At the r²SCAN with HSE06 band edges level, a Se monovacancy in La₂Ag₂O₂TeSe (P4mm, No. 99) shows a transition level above valence band (+2/+1) of 0.27 eV, a transition level below conduction band (+2/+1) of 1.78 eV, a transition level above valence band (+1/0) of 0.34 eV, a transition level below conduction band (+1/0) of 1.71 eV, a transition level above valence band (0/-1) of 1.95 eV and a transition level below conduction band (0/-1) of 0.10 eV.
According to r²SCAN with HSE06 band edges, a Cr monovacancy in Sr₂CrN₃ (P-1, No. 2) has a transition level above valence band (+2/+1) of 0.31 eV, a transition level below conduction band (+2/+1) of 1.64 eV, a transition level above valence band (+1/0) of 1.26 eV and a transition level below conduction band (+1/0) of 0.70 eV.
According to r2SCAN, the O–Hf complex (O_N–Hf_Al) in AlN has a transition level above valence band (+2/+1) of 3.39 eV, a transition level above valence band (+1/0) of 3.75 eV, a transition level above valence band (0/-1) of 4.27 eV and a transition level above valence band (-1/-2) of 4.72 eV.
At the HSE06 level, Nb replacing Ti in hexagonal BaTiO₃ (P6₃/mmc, No. 194) (2a site at (0, 0, 0)) (remark: further charges may be stable; The perfect crystal gains by a distortion that a defect or a carrier set off in another calculation, so it is probably unstable at 0 K, and these numbers are for the undistorted form) shows a transition level above valence band (+1/0) of 3.32 eV and a transition level below conduction band (+1/0) of 0.00 eV.
According to r²SCAN with HSE06 band edges, Ni replacing Zr in Sr₂Zr₃O₈ (C2/m, No. 12) (Wyck. 4h, x/a = 0, y/b = 0.26, z/c = 0.5) (remark: further charges may be stable) has a transition level above valence band (-1/-2) of 2.54 eV, a transition level below conduction band (-1/-2) of 2.97 eV, a transition level above valence band (-2/-3) of 5.05 eV, a transition level below conduction band (-2/-3) of 0.46 eV and a transition level above valence band (-3/-4) of 5.47 eV.
According to r²SCAN+rVV10 with HSE06 band edges, F replacing S in TlBiS₂ (R-3m, No. 166) has a transition level above valence band (+1/0) of 0.83 eV and a transition level below conduction band (+1/0) of 0.00 eV.
At the r2SCAN level, Cr on Si's site in amorphous Na2Si2O5 (mean over sites) (remark: the same calculation in HSE06 failed its lab check; a learned potential made the glass) shows a transition level above valence band (+2/+1) of -0.63 eV, a transition level above valence band (+1/0) of 0.86 eV, a transition level above valence band (0/-1) of 2.89 eV and a transition level above valence band (-1/-2) of 4.26 eV.
At the DD-RSH-CAM level, P vacancy in Cd2GeP4 (Pnma) (site 4c at 0.1 0.25 0.96) shows a transition level above valence band (+1/0) of 0.65 eV, a transition level below conduction band (+1/0) of 0.61 eV, a transition level above valence band (0/-1) of 0.69 eV, a transition level below conduction band (0/-1) of 0.57 eV, a transition level above valence band (-1/-2) of 1.07 eV and a transition level below conduction band (-1/-2) of 0.19 eV.
According to HSE06, Zn vacancy in AgZnPO4 (P21/c) (remark: further charges may be stable) has a transition level above valence band (-1/-2) of 1.57 eV and a transition level below conduction band (-1/-2) of 2.02 eV.
At the HSE06 level, Zr replacing Y in YGaS₃ (Ama2, No. 40) (remark: further charges may be stable) shows a transition level above valence band (+1/0) of 2.17 eV and a transition level below conduction band (+1/0) of 0.67 eV.
At the HSE06 level, Ag in an interstitial position in glassy Hf₂Si₂N₂O₅ (mean of the individual site values) (remark: this method failed its lab check in oxides; a learned potential made the glass; the carrier often lies away from the defect) shows a transition level above valence band (+2/+1) of 0.58 eV and a transition level below conduction band (+2/+1) of 3.81 eV.
According to r²SCAN with HSE06 band edges, Sn replacing Bi in LaBiO₄ (C2/c, No. 15) (remark: further charges may be stable) has a transition level above valence band (+3/0) of 1.00 eV, a transition level below conduction band (+3/0) of 1.45 eV, a transition level above valence band (0/-1) of 1.17 eV and a transition level below conduction band (0/-1) of 1.29 eV.